First-principles data

formula  symmetry  case  functional  remark  result
RuNi3Si8  Pm-3m  +0.8% biaxial strain in the (001) plane  PBEsol  doubtful  E_strained − E_unstrained 0.659 meV atom⁻¹
Zr2Co2Ni  Immm  -1.6% biaxial strain in the (001) plane  MACE-MPA-0 (machine-learned potential)  -  E_strained − E_unstrained 6.544 meV atom⁻¹; mean in-plane stress (negative in compression) -4.383 GPa
AlB3N4  Pm  -1.5% uniaxial strain along [001]  GFN1-xTB (tight binding)  -  E_strained − E_unstrained 1.082 meV atom⁻¹; tension-positive uniaxial stress -2.901 GPa
In8As7Sb  P-4m2  +2.4% biaxial strain in the (001) plane  r2SCAN+D3(BJ)-ATM  -  E_strained − E_unstrained 6.968 meV atom⁻¹; mean in-plane stress (negative in compression) 1.611 GPa
D1a MoNi4  -  +1.5% uniaxial strain along [110]  PET-OMat-S (machine-learned potential)  -  E_strained − E_unstrained 1.572 meV atom⁻¹; tension-positive uniaxial stress 2.939 GPa
wurtzite BP  P63mc  +1.5% biaxial strain in the (11-20) plane  PBEsol  -  E_strained − E_unstrained 6.521 meV atom⁻¹; mean in-plane stress (negative in compression) 6.503 GPa
delta-TaNO  -  +0.75% biaxial strain in the (001) plane  PET-OMAD-S (machine-learned potential)  -  E_strained − E_unstrained 1.550 meV atom⁻¹; mean in-plane stress (negative in compression) 2.585 GPa
Sb2S3  P21/c  +1.6% biaxial strain in the (010) plane, other dimensions held  r2SCAN+D3(BJ)  -  E_strained − E_unstrained 2.969 meV atom⁻¹; mean in-plane stress (negative in compression) 1.101 GPa